As measured, AgInTe2 (I-42d) has a density of 6.05 g/cm³ (chalcopyrite, 298 K) and a cohesive energy of 2.68 eV per atom (mass spectrometry). When AgInTe2 in I-42d is calculated with r2SCAN+rVV10, the mass density is 5.93 g/cm^3, the ΔE vs. competing phases is -20 meV/atom and the E<sub>coh</sub> is 3.03 eV per atom.
When amorphous (SiO<sub>2</sub>)<sub>0.87</sub>(B<sub>2</sub>O<sub>3</sub>)<sub>0.13</sub> is calculated with r2SCAN+rVV10 (remark: a learned potential made the glass), the ρ is 2.151 g/cm^3, the Young modulus is 50.506 GPa, the avg. CN of cations is 3.756, the avg. bond length is 1.575 Å and the energy of formation from the elements is -2.872 eV per atom.
We ran r2SCAN meta-GGA on Al<sub>2</sub>FeNi<sub>3</sub> in P-3m1 and found that its mass density is 6.80 g/cm^3, its ΔE vs. competing phases is 25 meV/atom, its E<sub>coh</sub> is 4.77 eV per atom and its Fermi-level density of states is 0.62 per eV per atom.
When NbO<sub>4</sub>Sc in I4<sub>1</sub>md is calculated with r2SCAN meta-GGA, the mass density is 4.70 g/cm^3, the ΔE vs. competing phases is 38 meV/atom and the E<sub>coh</sub> is 6.96 eV per atom.
We ran r2SCAN meta-GGA on Mg4BeSi10O25 in P2/c and found that its mass density is 2.34 g/cm^3, its ΔE vs. competing phases is 38 meV/atom and its E<sub>coh</sub> is 6.21 eV per atom.
We ran r2SCAN meta-GGA on H<sub>3</sub>SeTi<sub>2</sub> in P-3m1 and found that its mass density is 4.53 g/cm^3, its ΔE vs. competing phases is 23 meV/atom, its E<sub>coh</sub> is 3.87 eV per atom and its Fermi-level density of states is 0.24 per eV per atom.
We ran r2SCAN meta-GGA on GeInPt<sub>2</sub>Sr in P4/nmm and found that its mass density is 10.41 g/cm^3, its ΔE vs. competing phases is -13 meV/atom, its E<sub>coh</sub> is 4.75 eV per atom and its Fermi-level density of states is 0.50 per eV per atom.
In the lab, BN (P63mc) shows a density of 3.49 g/cm³ (w-BN, wurtzite-like). In the lab, BN (cubic, F-43m) shows a cohesive energy of 6.5 eV per atom (corrected for zero-point energy). When w-BN in P6<sub>3</sub>mc is calculated with r2SCAN meta-GGA, the mass density is 3.49 g/cm^3, the ΔE vs. competing phases is 78 meV/atom and the E<sub>coh</sub> is 6.79 eV per atom.
We ran r2SCAN+U on CrHfO<sub>6</sub>V in P4<sub>2</sub>nm and found that its mass density is 6.53 g/cm^3.
When amorphous Fe75Co15B10 is calculated with r2SCAN meta-GGA (remark: a learned potential made the glass; some cells are partly ordered), the ρ is 7.67 g/cm^3.
We ran DFT (PBEsol) on Lu4Co4Tl3Ga in Pmm2 and found that its mass density is 11.83 g/cm^3 and its Fermi-level density of states is 1.02 per eV per atom.
We ran r2SCAN meta-GGA on GeO<sub>8</sub>Zr<sub>3</sub> in I-42m and found that its mass density is 5.96 g/cm^3, its ΔE vs. competing phases is 2 meV/atom and its E<sub>coh</sub> is 6.89 eV per atom.